1. C6H8BrN (Pnma): r2SCAN+rVV10 E_above_hull 161 meV/atom, atomization energy per atom 4.60 eV atom⁻¹, crystal density 1.76 g/cc
2. Y4RhSe3 (#65): r2SCAN meta-GGA E_above_hull 33 meV/atom, atomization energy per atom 5.41 eV atom⁻¹, crystal density 5.94 g/cc
3. YZnInS3 (#63): r2SCAN meta-GGA E_above_hull 96 meV/atom, atomization energy per atom 4.16 eV atom⁻¹, crystal density 4.12 g/cc
4. Bi2CmO4I (#123): r2SCAN meta-GGA E_above_hull 0.0 meV/atom, atomization energy per atom 4.61 eV atom⁻¹, crystal density 9.28 g/cc, net magnetic moment 0.00 μB per formula unit, formation energy with SOC -1.862 eV atom⁻¹